Calculations on Sc2Hf3Si3C (space group P6_3/mcm) with r²SCAN yield a V/N of 16.8 Å³ per atom. Calculations on CsBiSeS (space group Cm) with r²SCAN yield an E_form of -0.90 eV/atom. Calculations on YNi2Zn5 (space group Immm) with r²SCAN yield a principal EFG component Vzz at the Y site of 9.82 ×10²¹ V/m², an EFG asymmetry parameter η at the Y site of 0.38, a principal EFG component Vzz at the Ni site of -1.41 ×10²¹ V/m², an EFG asymmetry parameter η at the Ni site of 0.74, an absolute value of eQV_zz/h at the nickel nucleus of 5.53 MHz and a highest NQR transition frequency for Ni of 3.01 MHz. With r²SCAN, we obtain for SrNi3Au2 (space group P6/mmm) a 4d-projected local density of states at the Fermi level per eV per strontium atom of 0.13, a 3d-projected local density of states at the Fermi level per eV per nickel atom of 1.11 and a 5d-projected local density of states at the Fermi level per eV per gold atom of 0.098. With r²SCAN, we obtain for La2MgPdO6 (space group R-3) (at 300 K) a κ_lat (a axis) of 1.6 W m-1 K-1, a lattice contribution to the b-axis thermal conductivity of 1.6 W m-1 K-1 and a lattice thermal conductivity κl in the c direction of 1.9 W m-1 K-1. With r²SCAN, we obtain for VAuGa2 (space group P4/mmm) a N(EF) with SOC of 0.37 per eV per atom. With r²SCAN + spin-orbit coupling, we obtain for mobile holes (h⁺) in Ba2SrO3 (space group Fddd) a maximum PF/τ at 300 K of 42 ×10¹⁰ W/(m K² s), a maximum PF/τ at 600 K of 56 ×10¹⁰ W/(m K² s) and a maximum PF/τ at 900 K of 62 ×10¹⁰ W/(m K² s). With r²SCAN+rVV10, we obtain for Ga20Ge14S50Si16 glass (remark: a learned potential made the glass) a specific heat capacity in the harmonic approximation at 100 K of 0.278 J/g·K, a specific heat capacity in the harmonic approximation at 150 K of 0.369 J/g·K, a specific heat capacity in the harmonic approximation at 200 K of 0.427 J/g·K, a specific heat capacity in the harmonic approximation at 250 K of 0.464 J/g·K, a specific heat capacity in the harmonic approximation at 300 K of 0.488 J/g·K and a specific heat capacity in the harmonic approximation at 400 K of 0.516 J/g·K. With r²SCAN, we obtain for La2Rh2Si (space group C2/c) a principal EFG component Vzz at the La site of -13.2 ×10²¹ V/m², an EFG asymmetry parameter η at the La site of 0.75, an absolute value of eQV_zz/h at the lanthanum nucleus of 65.8 MHz, a highest NQR transition frequency for La of 13.3 MHz, a principal EFG component Vzz at the Rh site of 17.1 ×10²¹ V/m² and an EFG asymmetry parameter η at the Rh site of 0.33. Calculations on Hf6MnIr5 (space group Immm) with r²SCAN yield an electronic DOS at the Fermi energy of 0.68 per eV per atom. With HSE, we obtain for SrCaZnGe (space group F-43m) a calculated minimum direct band gap of 0.29 eV, a calculated Eg (with SOC) of 0.10 eV and a calculated smallest direct gap including spin–orbit coupling (SOC) of 0.25 eV. Calculations on Ga vacancy in Ga2Te5 (space group I4/m) (in the growth that favours it most) with r²SCAN+rVV10 with HSE06 band edges yield a formation energy E_f of the defect with charge -1 for a Fermi level at the top of the valence band of 2.30 eV and a formation energy E_f of the defect with charge -3 for a Fermi level at the top of the valence band of 3.30 eV. With r²SCAN, we obtain for K3Na2TlF9 (space group P-3m1) a V/N of 16.3 Å³ per atom. With r²SCAN, we obtain for Zr3Fe4Al12 (space group P63/mmc) (remark: the magnetic order is undecided) a magnetic moment of 0.03 Bohr magnetons per atom. With HSE, we obtain for Ce3Nd4SmN8 (space group R-3m) (remark: 4f moments left out) a size of the largest magnetic moment inside any cerium atomic sphere of 0.84 Bohr magnetons. With HSE, we obtain for the (001) surface of Sc5Rh6Ga (space group Immm) (20.0 Å film) a calculated band gap of 0.00 eV. With HSE06 + spin-orbit coupling, we obtain for mobile holes (h⁺) in HP-clinoenstatite MgSiO3 a Seebeck coefficient S at T = 900 K and doping concentration 1e+18 cm⁻³ of 807 μV/K, a Seebeck coefficient S at T = 900 K and doping concentration 1e+19 cm⁻³ of 609 μV/K, a Seebeck coefficient S at T = 900 K and doping concentration 1e+20 cm⁻³ of 410 μV/K and a Seebeck coefficient S at T = 900 K and doping concentration 1e+21 cm⁻³ of 211 μV/K. Calculations on HfNI/MoSeS bilayer with r²SCAN+rVV10 with HSE06 band edges yield a conduction-band edge of the top layer above that of the bottom layer of 0.473 eV. Calculations on Te at the Mo position (Te_Mo) in cubic perovskite BaMoO3 (space group Pm-3m) (12.5% Te) with rev-vdW-DF2 (remark: doubtful: the cell's symmetry or starting geometry may have kept it from a lower structure) yield a DOS near EF (about ±0.4 eV) of 0.377 states/eV per atom. Calculations on Co2TaGa (space group Fm-3m) with r²SCAN+DMFT at 600 K with a fixed double counting, paramagnetic yield an energy gap from paramagnetic DMFT of 0.0 eV, an instantaneous on-site magnetic moment m_inst (DMFT) of 1.424 Bohr magnetons and a long-time μ_loc (DMFT) of 0.42 Bohr magnetons. Calculations on HfZrCSe (space group P6_3mc) with r²SCAN yield a 5d-projected local density of states at the Fermi level per eV per hafnium atom of 0.24, a 4d-projected local density of states at the Fermi level per eV per zirconium atom of 0.32, a 2p-projected local density of states at the Fermi level per eV per carbon atom of 0.027 and a 4p-projected local density of states at the Fermi level per eV per selenium atom of 0.021. Calculations on MgInAl (space group Imma) with GGA-PBEsol yield a frequency of the lowest Γ-point optical mode (negative values denote imaginary frequencies) of -59.80 cm⁻¹. With r²SCAN+rVV10, we obtain for C13H15F3N2OS (space group P21) an energy above hull (E_hull) of 291 meV per atom, a crystal binding energy relative to isolated atoms of 4.66 eV/atom and a density ρ of 1.42 g/cc. With r²SCAN, we obtain for VMn6Al5 (space group Immm) a shear modulus μ of 55.4 GPa, an E of 138 GPa, a negative ratio of transverse to axial strain of 0.25, a density ρ of 5.11 g/cc, an inverse volume compressibility of 90.8 GPa and a universal anisotropy index A^U of 5.5. Calculations on Na6O(SO4)2 (space group Fm-3m) with r²SCAN yield an αe of 2.91, an electron polaron stabilization energy of 157 meV, an electron-polaron mass m_pol of 0.92 mₑ, a hole polaron coupling constant (Froehlich alpha) of 33.2 and a ⟨ħω_LO⟩ of 52 meV. Calculations on holes in K2NaInP2 (space group Ibam) with HSE06 + spin-orbit coupling yield a Seebeck coefficient S at T = 300 K and doping concentration 1e+18 cm⁻³ of 592 μV/K, a Seebeck coefficient S at T = 300 K and doping concentration 1e+19 cm⁻³ of 395 μV/K, a Seebeck coefficient S at T = 300 K and doping concentration 1e+20 cm⁻³ of 205 μV/K and a Seebeck coefficient S at T = 300 K and doping concentration 1e+21 cm⁻³ of 78 μV/K. Calculations on Ru2FeSi (space group Fm-3m) with PBEsol+DMFT at 600 K with a fixed double counting yield a percentage of magnetic-ion-derived states at the poorer edge of the DMFT gap Eg, reported as 0 if Eg is zero or set by a wide band of 0.00 % and a mean persistent Fe moment (DMFT) of 2.68 Bohr magnetons. With GGA-PBEsol, we obtain for ZrNb2Pt (space group P4_2/mmc) a frequency of the lowest Γ-point optical mode (negative values denote imaginary frequencies) of 88.36 cm⁻¹, a basal-plane resistivity due to electron-phonon scattering at 300 K of 57.55 μΩ·cm, a c-axis ρe-ph at 300 K of 26.24 μΩ·cm, an electron-phonon coupling parameter of 0.403 and a 300 K electron mean free path of 4.569 nm. With LAK, we obtain for YScAlN3 (space group P3m1) an E_form of -1.60 eV/atom. With r²SCAN+U, we obtain for alpha-FeSO4 (at 600 K) a κ_lat (a axis) of 3.4 W m-1 K-1, a lattice contribution to the b-axis thermal conductivity of 2.6 W m-1 K-1 and a lattice thermal conductivity κl in the c direction of 2.6 W m-1 K-1. With r²SCAN, we obtain for Co at the Ni position (Co_Ni) (next to 3 Ni, 6 Ru and 5 Si) in RuNiSi (space group P3m1) (1 in 12) a ΔE_sub of 0.22 eV. Calculations on RuIrNi3Al5 (space group P1) with BEEF-vdW yield a DOS near EF (about ±0.4 eV) of 0.535 states/eV per atom.